First-principles data

compound	case	method	remark	r2SCAN activation energy for H2 dissociation from the gas phase [eV]	r²SCAN barrier height ΔE‡ for dissociating adsorbed H2 [eV]	r²SCAN transition state energy for dissociative chemisorption of H2 [eV]	DFT-r2SCAN energy of side-by-side H2 dissociation products [eV]
NaCl-type barium monoxide	(100) surface plane	DFT (r2SCAN)	on (100), next to Ba and O	0.051	0.14	0.05	-0.03